Computed values

layered perovskite strontium pyroniobate (Cmc2₁, no. 36) by r2SCAN meta-GGA -> unit-cell volume (44 atoms) 611.8 Å³
Ga₂In₃YN₆ (P3m1, no. 156) by MACE-MPA-0 (machine-learned potential) -> unit-cell volume (12 atoms) 147.1 Å³, volume per atom 12.26 Å³
Cu₂SiSe₃ (Cc, no. 9) by r2SCAN meta-GGA -> unit-cell volume (24 atoms) 496.3 Å³, volume per atom 20.68 Å³
Nb2TaRu3 (P4/mmm) by r2SCAN meta-GGA -> unit-cell volume (6 atoms) 94.86 Å³, volume per atom 15.81 Å³
ZrTiO₄ (zirconium titanate) (P2₁/m, no. 11) by CHGNet 0.3.0 (machine-learned potential) (remark: doubtful: the cell's symmetry or starting geometry may have kept it from a lower structure) -> unit-cell volume (12 atoms) 146.6 Å³
Ni₁₂CoMn₂ (C2/m, no. 12) by MACE-MPA-0 (machine-learned potential) -> unit-cell volume 333.2 Å³, number of formula units Z 2, volume per atom 11.11 Å³
Sc₃C₂ (R3̄m, no. 166) by r²SCAN+D4 -> unit-cell volume (hexagonal axes, 15 atoms) 249.4 Å³
Al₄P₃N (Pm3̄m, no. 221) by HSE06 hybrid DFT -> unit-cell volume 113.5 Å³, number of atoms in the cell 8
Sc₂AlTiO₆ (R32, no. 155) by DFT (PBE) -> unit-cell volume (hexagonal axes, 30 atoms) 356.5 Å³
MnPd3O6 (Cmmm) by DFT (PBEsol) -> unit-cell volume (Z = 2) 218.8 Å³
antiperovskite AlFe₃C by AM05 (remark: doubtful) -> unit-cell volume (5 atoms) 50.09 Å³
Tl₂Na (P6/mmm, no. 191) by r2SCAN meta-GGA -> unit-cell volume 85.08 Å³, number of formula units Z 1
RuAl₃O₆ (C2, no. 5) by r2SCAN meta-GGA -> unit-cell volume (Z = 4) 360.0 Å³
Sn₃S₄SeTe (P3m1, no. 156) by r²SCAN+D3(BJ) -> unit-cell volume (9 atoms) 224.8 Å³
PtBaTeO₆ (P312, no. 149) by r2SCAN meta-GGA -> unit-cell volume (Z = 1) 139.5 Å³
SnCdTe₂ (P4/mmm, no. 123) by DFT-LDA -> unit-cell volume (Z = 1) 111.4 Å³
Ni₉O₁₀ (C2/m, no. 12) by r²SCAN+U -> unit-cell volume 358.0 Å³, number of formula units Z 2
Ru₂CoZrB (P4/mmm, no. 123) by r2SCAN meta-GGA -> unit-cell volume (5 atoms) 65.85 Å³
defect chalcopyrite mercury thiogallate by DFT (PBEsol) -> unit-cell volume (14 atoms) 314.9 Å³
KRbP₆ (I422, no. 97) by DFT (PBEsol) -> unit-cell volume 489.5 Å³, number of formula units Z 2, volume per atom 30.60 Å³
Ga₃Nb₂Zr₃B (P6₃/mcm, no. 193) by r2SCAN meta-GGA -> unit-cell volume 308.2 Å³, number of atoms in the cell 18
Sn₂Hg₃Ag₃ (Pmm2, no. 25) by DFT (PBE) -> unit-cell volume 186.0 Å³, number of atoms in the cell 8, volume per atom 23.24 Å³
VRu₂O₄F₂ (Pc, no. 7) by r²SCAN+U -> unit-cell volume (18 atoms) 197.3 Å³, volume per atom 10.96 Å³
C₂₂H₁₈O₆ (C2, no. 5) by r²SCAN+rVV10 -> unit-cell volume (Z = 2) 824.3 Å³
NiW (I4₁/amd, no. 141) by r2SCAN meta-GGA -> unit-cell volume 106.6 Å³, number of atoms in the cell 8
defect chalcopyrite mercury gallium telluride by WC -> unit-cell volume (14 atoms) 447.5 Å³
HfAg₂LiNaS₄ (P4̄2m, no. 111) by DFT (PBEsol) -> unit-cell volume 216.1 Å³, number of formula units Z 1
Na₂MgSiSe₄ (I4̄2m, no. 121) by HISS+SOC -> unit-cell volume (16 atoms) 436.7 Å³
Cd₂HgTeSe₂ (Cm, no. 8) by PET-OMat-S (machine-learned potential) -> unit-cell volume 387.9 Å³, number of formula units Z 2, volume per atom 32.32 Å³
FeRu (Pm-3m) by DFT (PBEsol) -> unit-cell volume (Z = 1) 24.93 Å³
CdSnO3 (R32) by PBE+D3(BJ) -> unit-cell volume (hexagonal axes, Z = 6) 402.3 Å³
AgLiSe (Pmn2₁, no. 31) by DFT-LDA -> unit-cell volume 112.0 Å³, number of formula units Z 2